DFT results

BiInS3 in P21/m / r²SCAN+rVV10 / average second-order on-site IFC of Bi atoms 108 N/m / average second-order on-site IFC of In atoms 116 N/m / average second-order on-site IFC of S atoms 95 N/m
K2CaThSe4 in P2/m / r²SCAN+rVV10 / average second-order on-site IFC of K atoms 36 N/m / average second-order on-site IFC of Ca atoms 76 N/m / average second-order on-site IFC of Th atoms 171 N/m / average second-order on-site IFC of Se atoms 81 N/m
LiMgPdSn-type TiFeCoAl / DFT (r2SCAN) / average second-order on-site IFC of Ti atoms 230 N/m / average second-order on-site IFC of Fe atoms 223 N/m / average second-order on-site IFC of Co atoms 207 N/m / average second-order on-site IFC of Al atoms 194 N/m
YCo3Ga2 in P6/mmm / DFT (r2SCAN) / average second-order on-site IFC of Y atoms 99 N/m / average second-order on-site IFC of Co atoms 126 N/m / average second-order on-site IFC of Ga atoms 130 N/m
ScRuSbO6 in P42nm / DFT (r2SCAN) / average second-order on-site IFC of Sc atoms 245 N/m / average second-order on-site IFC of Ru atoms 503 N/m / average second-order on-site IFC of Sb atoms 504 N/m / average second-order on-site IFC of O atoms 232 N/m
SrCu2Sb2 in P4/nmm / DFT (r2SCAN) / average second-order on-site IFC of Sr atoms 53 N/m / average second-order on-site IFC of Cu atoms 55 N/m / average second-order on-site IFC of Sb atoms 107 N/m
NiB2S4O16 in C2/c / r²SCAN+U / average second-order on-site IFC of Ni atoms 185 N/m / average second-order on-site IFC of B atoms 472 N/m / average second-order on-site IFC of S atoms 1284 N/m / average second-order on-site IFC of O atoms 424 N/m
ZrTi7N8 in Fm-3m / DFT (r2SCAN) / average second-order on-site IFC of Zr atoms 324 N/m / average second-order on-site IFC of Ti atoms 179 N/m / average second-order on-site IFC of N atoms 229 N/m